Co2GeO4 (cobalt orthogermanate) in No. 227
functional: WC
remark: other calculations of this phase find no net moment
total spin moment per formula unit: 6.00 μB

PtAs2 (platinum diarsenide) in No. 205
functional: PBE
total spin moment per formula unit: 0.00 μB

Y2Th2N3 in No. 166
functional: r²SCAN
total spin moment per formula unit: 0.00 μB

RuIr2Co in No. 139
functional: BLYP
total spin moment per formula unit: 0.42 μB

SrAg2F4 in No. 123
functional: r²SCAN+rVV10
total spin moment per formula unit: 0.00 μB

Sr3Ca3RhPd2 in No. 189
functional: BEEF-vdW
total spin moment per formula unit: 0.00 μB

Mn2NiGa in No. 129
functional: r²SCAN
total spin moment per formula unit: 0.00 μB

PbPr2O2 in No. 139
functional: r²SCAN
remark: 4f moments left out
total spin moment per formula unit: 0.00 μB